We ran r²SCAN on CrGa2Sb2 [Ibam, No. 72] and found that its cell volume per atom is 21 A^3/atom.